DFT results

NaTiO(PO4) (Cc) / r2SCAN / magnetic moment: 0.00 μB per formula unit
La5Pb3Sb (P63/mcm) / r2SCAN / magnetic moment: 0.00 μB per formula unit
tetragonal Mn2FeGa / r2SCAN / magnetic moment: 0.95 μB per formula unit
YTe5 (P4/nmm) / r²SCAN+rVV10 / magnetic moment: 0.00 μB per formula unit
Y2ThNi2 (Immm) / r2SCAN / magnetic moment: 0.00 μB per formula unit
IrCo5Ni (Cmmm) / HSE06 (remark: another spin order may be lower) / magnetic moment: 11.32 μB per formula unit
Fe4PdPt4 (I4/mmm) / HSE06 (remark: another spin order may be lower) / magnetic moment: 15.97 μB per formula unit
La2Cu2Pb (Cmmm) / r2SCAN / magnetic moment: 0.00 μB per formula unit
HfTaN (P3m1) / PBEsol / magnetic moment: 0.00 μB per formula unit
cadmium pyrotantalate (Fd-3m) / r²SCAN+rVV10 / magnetic moment: 0.00 μB per formula unit
KCaBi (Pnma) / r2SCAN / magnetic moment: 0.00 μB per formula unit
LiBaN (Pnma) / r²SCAN+rVV10 / magnetic moment: 0.00 μB per formula unit